Simulation summary

La2OsI2 (P-3m1); GGA-PBE; volume of the unit cell: 191.4 Å³; number of formula units Z: 1
ScHf3TaC5 (R-3m); r²SCAN; conventional cell volume (hexagonal axes, 60 atoms): 734.4 Å³; volume per atom: 12.24 Å³
Ca3ZnCoO6 (Cc); r2SCAN+U; volume of the unit cell (Z = 4): 536.4 Å³
Zr8LiPdAg2 (I4/mmm); PET-OMat-S (machine-learned potential); unit-cell volume (24 atoms): 502.7 Å³
Ba4Pt (Im-3m); r²SCAN; conventional cell volume (Z = 2): 455.5 Å³
Ta3Ni4 (I4/mmm); r²SCAN; volume of the conventional unit cell (14 atoms): 191.4 Å³
Cd2ZnSSe2 (Imm2); Stillinger-Weber (force field); unit-cell volume: 299.2 Å³; number of atoms in the cell: 12; volume per atom: 24.93 Å³
CeNdH2Br4 (P-6m2); r2SCAN+rVV10; cell volume V (8 atoms): 194.2 Å³
Ba5La3Se8 (R-3m); r²SCAN; conventional cell volume (hexagonal axes, Z = 3): 1581 Å³
NbP (niobium monophosphide) (P6_3/mmc); GGA-PBEsol; cell volume V: 126.5 Å³; number of atoms in the cell: 8; volume per atom: 15.82 Å³
CdZn5S6 (P3m1); r²SCAN; unit cell volume: 245.5 Å³; number of atoms in the cell: 12; volume per atom: 20.46 Å³
Hf2TiO3N2 (Cmc21); r²SCAN; cell volume: 417.9 Å³; number of formula units Z: 4
Sc2HfIn (P4/mmm); HSE12s; volume of the conventional unit cell: 92.43 Å³; number of formula units Z: 1
half-Heusler HfPdSn (F-43m); r²SCAN; volume of the conventional unit cell (12 atoms): 252.2 Å³
CaPtH2F8 (C2/m); r2SCAN+rVV10; unit cell volume: 299.8 Å³; number of formula units Z: 2; volume per atom: 12.49 Å³
Au7Cu (C2/m); EAM (force field); unit cell volume: 256.2 Å³; number of formula units Z: 2